Q: What does DFT (r2SCAN) give for C4VW3 (space group P6_3/mmc)?
A: The cell volume V (Z = 2) is 160.3 Å³.

Q: What does DFT (r2SCAN) give for Ge6LiMn6 (space group P6/mmm)?
A: The volume of the unit cell (Z = 1) is 185.1 Å³.

Task: estimate the r2SCAN+U result for fresnoite-type Na2O8P2V.
Answer: unit cell volume 332.3 Å³, number of atoms in the cell 26 and volume per atom 12.78 Å³

Task: estimate the DFT (r2SCAN) result for Ga3InLa4O12 (space group P-1).
Answer: unit-cell volume 249.3 Å³ and number of formula units Z 1

Task: estimate the r2SCAN+U+rVV10 result for Br6MnPt (space group R-3).
Answer: unit cell volume (hexagonal axes) 620.9 Å³ and number of atoms in the cell 24

Task: estimate the DFT (r2SCAN) result for InSn3 (space group Fm-3m).
Answer: unit cell volume (Z = 4) 436.1 Å³ and volume per atom 27.25 Å³

Q: What does hybrid DFT (HSE06) give for N2Ti5V3 (space group I4/mmm)?
A: The cell volume is 265.3 Å³, the number of atoms in the cell is 20 and the volume per atom is 13.26 Å³.

Task: estimate the LAK result for PbSn4Se5 (space group I4/mmm).
Answer: cell volume V 609.2 Å³, number of atoms in the cell 20 and volume per atom 30.46 Å³

Q: What does PET-OMat-S (machine-learned potential) give for Cd9HgS12Zn2 (space group Cm)?
A: The volume of the unit cell is 1207 Å³, the number of formula units Z is 2 and the volume per atom is 25.16 Å³.

Task: estimate the SG4 result for Cd3I3Sb (space group Pm).
Answer: unit-cell volume (7 atoms) 285.6 Å³

Q: What does r2SCAN+D3 give for AuCuI2 (space group I-42d)?
A: The conventional cell volume (Z = 4) is 474.7 Å³ and the volume per atom is 29.67 Å³.

Q: What does DFT (PBE) give for AlGaNSb (space group Pm)?
A: The unit cell volume is 150.3 Å³ and the number of formula units Z is 2.

Task: estimate the r2SCAN+rVV10 result for CuOSc3 (space group R-3c).
Answer: unit cell volume (hexagonal axes, 30 atoms) 474.0 Å³

Task: estimate the DFT-LDA result for Lu4O (space group Pm-3m).
Answer: conventional cell volume 100.7 Å³, number of formula units Z 1 and volume per atom 20.15 Å³

Q: What does r2SCAN+rVV10 give for GeHfSe3 (space group R3m)?
A: The unit-cell volume (hexagonal axes, 15 atoms) is 375.2 Å³.

Q: What does PET-OMat-S (machine-learned potential) give for CoGe2LaNi (space group I-4m2)?
A: The volume of the unit cell is 174.8 Å³ and the number of formula units Z is 2.